Computed values

PBE+D3(BJ) predicts that ordered Mg0.5Zn0.5Cl2 (P2/m, monoclinic) has a conventional cell volume (6 atoms) of 129.8 Å³.
HSE06 gives La6AuIn2 (P-62m) a conventional cell volume (9 atoms) of 294.6 Å³.